{"formula": "Mg8B5N10I", "sg": "Imma, No. 74", "case": "boron-on-nitrogen antisite defect (B_{N}), lattice site 16j, frac. coords. 0.14 0.12 0.1, grown under conditions where the defect forms most readily", "xc": "r2SCAN with HSE06 band edges", "remark": "further charges may be stable", "formation energy with Fermi level at valence band top (charge +4) [eV]": -1.14, "formation energy with Fermi level at valence band top (charge +3) [eV]": -0.68, "formation energy with Fermi level at valence band top (charge +2) [eV]": 0.67, "formation energy with Fermi level at valence band top (charge +1) [eV]": 1.88, "formation energy with Fermi level at valence band top (charge 0) [eV]": 3.78, "formation energy with Fermi level at valence band top (charge -1) [eV]": 6.70}
{"formula": "P42/mmc PtS(100) on Immm Sr2PdO3(001)", "xc": "r2SCAN+rVV10 with HSE06 band edges", "valence offset (film less substrate) [eV]": 0.47, "conduction offset (film less substrate) [eV]": 0.01}
{"formula": "MgGa2Se2S2", "sg": "R-3m", "case": "Ga vacancy", "xc": "r2SCAN+rVV10 with HSE06 band edges", "remark": "further charges may be stable", "unpaired electrons (charge +2)": 1, "unpaired electrons (charge +1)": 0.00, "unpaired electrons (charge -1)": 0.00, "unpaired electrons (charge -3)": 0.00}
{"formula": "C4H10N16O8", "sg": "P-1, No. 2", "xc": "r2SCAN+rVV10", "electrons per atom (filled shells, C 2p)": 2.0, "band centre from the valence band top (filled shells, C 2p) [eV]": -6.43, "electrons per atom (filled shells, H 1s)": 0.5, "band centre from the valence band top (filled shells, H 1s) [eV]": -7.94, "electrons per atom (filled shells, O 2p)": 4.4, "band centre from the valence band top (filled shells, O 2p) [eV]": -3.58}